- In2AlAs3 (indium aluminum arsenide) (P3m1): r2SCAN+rVV10 volume of the unit cell 314.7 Å³, number of atoms in the cell 12, volume per atom 26.23 Å³
- GaP (R-3m): GFN1-xTB (tight binding) volume of the unit cell (hexagonal axes, 12 atoms) 282.6 Å³, volume per atom 23.55 Å³
- HfFeBC (P4/nmm): MACE-MPA-0 (machine-learned potential) (remark: not the ground state) volume of the unit cell (8 atoms) 84.40 Å³, volume per atom 10.55 Å³
- Hg3Zn2S5 (Cm): DFT (PBEsol) volume of the unit cell 454.9 Å³, number of formula units Z 2
- NbOIBr (P1): SevenNet-l3i5+D3(BJ) (machine-learned potential) volume of the unit cell 202.1 Å³, number of atoms in the cell 8
- Ce2SnBr8 (cerium tin bromide) (C2/m): r2SCAN+rVV10 volume of the unit cell 704.9 Å³, number of formula units Z 2
- MnIr (Pnma): r2SCAN meta-GGA volume of the unit cell (8 atoms) 109.8 Å³
- PbIn4Te3 (lead indium telluride) (I4/mcm): DFT (PBE) volume of the unit cell (Z = 4) 1023 Å³